Crystal	Symmetry	Method	Electron-phonon coupling constant λ (r2SCAN)
ThPtSi3	I4mm, no. 107	linear response in r2SCAN	0.55
LaRhIn	P-62m, no. 189	linear response in r2SCAN	0.79
InSb2O6	P-31m, no. 162	linear response in r2SCAN	1.77